Simulation summary

DFT (PBEsol) predicts that Al1 Ga1 N1 Sb1 (Cc, #9) has a unit cell volume (Z = 4) of 284.4 Å³. DFT (PBEsol) gives Be2 Cd1 Se2 Te1 (Cmc21, #36) a volume of the conventional unit cell (24 atoms) of 516.9 Å³. r²SCAN+rVV10 predicts that Cd2 La1 P3 Zn1 (P63/mmc, #194) has a volume of the unit cell of 320.7 Å³ and a number of atoms in the cell of 14. HSE12 gives Ag8In3Sn (R3m) a unit cell volume (hexagonal axes) of 735.6 Å³ and a number of formula units Z of 3. DFT (PBE) predicts that Hf2N2S (P63/mmc) has a unit cell volume (Z = 2) of 142.9 Å³. HSE06 hybrid DFT predicts that Rh1 Sn1 V1 (F-43m, #216) has a cell volume V of 214.5 Å³, a number of formula units Z of 4 and a volume per atom of 17.88 Å³. DFT (PBEsol) predicts that potassium tetrafluoroiodate(III) (KIF4) (I4/mcm, #140) has a unit-cell volume of 457.9 Å³ and a number of formula units Z of 4. r²SCAN+rVV10 gives zinc-blende BeS (F-43m) a volume of the conventional unit cell (8 atoms) of 114.7 Å³ and a volume per atom of 14.34 Å³. PET-OMat-S (machine-learned potential) predicts that Al3 Mo1 Ti4 (P4/mmm, #123) has a cell volume (8 atoms) of 129.5 Å³ and a volume per atom of 16.19 Å³. DFT (PBEsol) predicts that Gd1 Li1 S2 (R-3m, #166) has a volume of the conventional unit cell (hexagonal axes, Z = 3) of 240.3 Å³. r2SCAN meta-GGA predicts that chalcopyrite cadmium silicon diarsenide has a volume of the conventional unit cell (Z = 4) of 383.0 Å³ and a volume per atom of 23.94 Å³. r2SCAN meta-GGA gives Mg2 Mn1 S6 Ti2 (C2/m, #12) a cell volume (22 atoms) of 398.4 Å³ and a volume per atom of 18.11 Å³. PET-OMat-S+D3(BJ) (machine-learned potential) predicts that Au1 Cl3 Rb1 (C2/m, #12) has a cell volume (Z = 4) of 585.5 Å³. GFN1-xTB (tight binding) gives Mo1 S1 Se1 (P63mc, #186) (remark: doubtful: it relaxed to a cell whose proportions differ from the given one's by over 8%) a volume of the unit cell of 113.4 Å³ and a number of formula units Z of 2. HSE06 hybrid DFT gives As2 Ca1 Mg4 P2 Sr1 (Cmmm, #65) a cell volume V of 457.3 Å³ and a number of formula units Z of 2. r2SCAN meta-GGA gives Al3 Cu4 Ta1 (P4/mmm, #123) (remark: doubtful) a unit cell volume of 106.3 Å³ and a number of atoms in the cell of 8.